When the (102) surface of La2PdPtZn4 (Amm2) (ending in half a plane of La over La, Zn and Pt and, on the other side, ending in half a plane of La over Zn and PdZn) is calculated with r²SCAN, the averaged surface energy E_surf is 1.22 J/m^2 and the average of the principal surface stresses (mean of both faces, tension positive) is 1.1 N/m.

When the (001) surface plane of lanthanum osmium oxide (La₃Os₂O₁₀) (No. 12) (top layer Os, then 2 O, O, O, 2 La, O, O, 2 O, Os and O and, on the other side, top layer O, then La) is calculated with r²SCAN, the averaged surface energy E_surf is 1.11 J/m^2 and the average of the principal surface stresses (mean of both faces, tension positive) is -0.7 N/m.